With r2SCAN, we obtain for zirconium cobalt gallium silicide (Zr3Co3GaSi2) (Pnma) a net magnetic moment μ of 0.00 μB per atom.